Calculated properties

| compound | symmetry | system | functional | remark | result | expt. |
|---|---|---|---|---|---|---|
| (011)-oriented SnAl₂S₄ surface | #66 | terminated by 2 S over Al, from the bulk band edges | DFT-r2SCAN | - | conduction band minimum below the vacuum level 4.12 eV | - |
| Cd₇HgTe₈ | #216 | In-for-Cd substitution (In_Cd), Wyckoff site 24g, x = 0.0, y = 0.25, z = 0.25 | DFT-HSE06 | - | (0/+) level relative to the valence band maximum 1.28 eV; (0/+) level's depth below the conduction band minimum 0.00 eV | - |
| ZrTaRu2 | Fm-3m | - | MACE-MPA-0 (machine-learned potential) | - | average volume per atom 16.8 A^3/atom | - |
| Mg (0001) [P6₃/mmc]/MoSi₂ (001) [I4/mmm] junction | - | - | r2SCAN+rVV10 | - | work of separation 2.08 J/m2; minimum distance across the interface d_min 2.58 Å; contact potential difference -0.753 eV | - |
| monoclinic HfO₂ | #14 | In–Ca complex (In_Hf–Ca_Hf) | DFT-HSE06 | - | binding energy of the complex (E_F = E_v + E_g/2, positive if bound) -0.33 eV; binding energy of the complex (n-type limit, E_F = E_c, positive if bound) -0.33 eV | - |
| SiC | - | migration of the B_C–V_C pair, 4H, q=-1 | DFT-r2SCAN | this method missed its lab check | energy barrier for diffusion within the (0 0 1) plane 4.20 eV | - |
| HfMg₂Sc₅ | #139 | - | DFT-r2SCAN | metallic, and in good metals electrons carry most of the heat | Pugh's ductility index (B/G) 1.67; longitudinal wave velocity 5.10 km s⁻¹; transverse wave speed c_T 2.94 km s⁻¹; Debye velocity 3.27 km s⁻¹; T_D 338 K; minimal lattice thermal conductivity (k_min) 0.74 W/mK | - |
| Lu₅CsSe₈ | #12 | - | r2SCAN+rVV10 shifted to the HSE06 gap | - | calculated absorption onset relative to the band gap 0.43 eV; optical absorption edge at 10 μm⁻¹ (direct transitions only) 3.45 eV; direct optical absorption coefficient α at λ = 589 nm 0.00 per μm; theoretical maximum power conversion efficiency of a 0.5 μm thick solar cell from direct absorption 5.7 % | - |
| Sn₂AlPd₉ | #123 | - | DFT-r2SCAN | - | reflectance (λ = 450 nm) 63 %; reflectance (λ = 550 nm) 67 %; reflectance (λ = 633 nm) 65 %; reflectance (λ = 650 nm) 64 % | - |
| Cu₂BiLaO₂S₂ | #99 | S vacancy (V_S), Wyckoff 1a (0, 0, 0.51), at the chemical potential limit that most favors the defect | r2SCAN with HSE06 band edges | further charges may be stable | formation energy in the +2 charge state with the Fermi level at the valence band maximum 0.31 eV; formation energy in the 0 charge state with the Fermi level at the valence band maximum 1.82 eV | - |
| La4PAsSb2 | P2/m | -1% uniaxial strain along [001] | PET-OMat-S (machine-learned potential) | without LO-TO splitting | maximum zone-center phonon frequency (no LO-TO splitting) 201 1/cm | - |
| P63mc BeO(10-10) on Pnma GeS(100) | - | - | r2SCAN+rVV10 | - | work of separation 0.416 J/m2; minimum distance across the interface d_min 2.85 Å; interface dipole Δ -0.525 eV | - |
| CoRb₄O₄ | #2 | - | r2SCAN+U | - | conduction-band density-of-states effective mass 17 m_e; CB effective density of states at 300 K 1.8e+21 per cm³; gap to the next-higher conduction band in the same spin channel 0.00 eV; effective mass (holes) 36 m_e; m_dh* 13 m_e; N_V (300 K) 1.1e+21 per cm³ | - |
| IrBaO₂ | #63 | -1% biaxial strain parallel to (010) | DFT-r2SCAN | - | length of lattice vector a 5.629 Å; unit cell dimension b 9.476 Å; unit-cell edge length c 5.104 Å; crystallographic density D_x 8.821 g/cm³; average nearest-neighbor distance 2.205 Å; shortest O–X distance (X in the first shell) 2.027 Å | - |
| MgTlLiNaSbSe₄ | #160 | - | DFT-r2SCAN | - | compression modulus 37 GPa | - |
| Pt₂IrNi₈ | #2 | - | DFT-r2SCAN | - | magnetization M 0.73 μB/atom | - |
| CrHfNbO6 | P42nm | at 600 K | r2SCAN+U | - | median MFP of heat-carrying phonons 21 nm; median phonon group velocity (heat-carrying modes) 3.4 km s⁻¹; median heat-carrier lifetime 5.1 ps | - |
| AuTaHf | #129 | - | DFT-PBEsol | - | calculated electronic band gap 0.00 eV | - |
| Tl₂NiSe₂O₆ | #12 | - | r2SCAN+U+rVV10 | - | E_hull 119 meV atom⁻¹; crystallographic density D_x 6.32 g/cm³; ΔH_f (incl. SOC) -0.863 eV/atom | - |
| Co₂Fe | #164 | - | DFT-r2SCAN | - | E_form -0.10 eV/atom | - |
| Pt₆Rh₂W | #136 | - | DFT-r2SCAN | - | elastic modulus c11 432 GPa; elastic modulus c12 183 GPa; elastic modulus c13 227 GPa; elastic modulus c33 406 GPa; elastic modulus c44 134 GPa; elastic modulus c66 91.8 GPa | - |
| YNaTe₂ | #166 | - | r2SCAN+rVV10 | - | basal-plane hole effective mass 0.39 m_e; hole mass parallel to the c-axis 2.3 m_e | - |
| BiPbLi | #129 | - | PET-OMAD-S+D3(BJ) (machine-learned potential) | - | lowest q = 0 optical phonon frequency ν_opt (minus sign if imaginary) 35.00 1/cm | - |
| Zn2SnS4 | I-42m | - | DFT-HSE06 | - | calculated min. direct gap 2.89 eV; calculated E_gap with SO coupling 2.88 eV; crystallographic density D_x 3.90 g/cm³; ΔE vs. competing phases 36 meV atom⁻¹ | - |
| ilmenite-type VCuO₃ | #148 | n-type carriers | r2SCAN+SOC | The undoped crystal's own electrons and holes change the coefficient by 10 μV/K or more up to 10¹⁹ per cm³ at 600 K and up to 10²⁰ at 900 K, and the second set's often at heavier doping and lower temperature too. Those values hang on the gap, and on giving electrons and holes the same relaxation time. r2SCAN usually makes a gap too narrow. HSE06 gives these bands a gap of 1.43 eV | Seebeck coefficient at 300 K and a carrier concentration of 1e+18 cm⁻³ -746 uV/K; Seebeck coefficient at 300 K and a carrier concentration of 1e+19 cm⁻³ -548 uV/K; Seebeck coefficient at 300 K and a carrier concentration of 1e+20 cm⁻³ -351 uV/K; Seebeck coefficient at 300 K and a carrier concentration of 1e+21 cm⁻³ -168 uV/K | - |
| ZnCs₂I₄ | #11 | - | TASK | doubtful | average electron effective mass 0.78 m_e | - |
| Zn₄AuRh₃ | #47 | - | DFT-r2SCAN | - | E_form -0.43 eV/atom | - |
| HfLi₂O₃ | #65 | - | DFT-PBEsol | doubtful: two programs disagree under PBEsol | E_form -2.83 eV/atom | HfLi2O3 (monoclinic, C2/c): formation enthalpy = -1774 kJ/mol (298 K) |
| C₄H₆CuN₈ | #14 | - | DFT-HSE06 | - | ε_∞ 2.77; index of refraction (n) 1.66; birefringence Δn 0.386; reflectivity below the band gap 0.062; electronic polarizability 18.1 Å³ per formula unit | - |
| Ga3AlSb4 | Pm | - | DFT-r2SCAN | without LO-TO splitting | maximum zone-center phonon frequency (no LO-TO splitting) 318 1/cm | - |
| Ni₄WP₁₆ | #15 | - | DFT-r2SCAN | - | elastic modulus c44 82.9 GPa; elastic modulus c55 98.7 GPa; elastic modulus c66 86.3 GPa; elastic modulus c15 13.5 GPa; elastic modulus c25 -7.4 GPa; elastic modulus c35 -1.9 GPa | - |
| alpha-quartz SiO2 | P3221 | Al on Si's site next to S on O's site | DFT-HSE06 | - | total spin moment for q = +2 1 Bohr magnetons; total spin moment for q = +1 0 Bohr magnetons; total spin moment for q = 0 1 Bohr magnetons; total spin moment for q = -1 0 Bohr magnetons | - |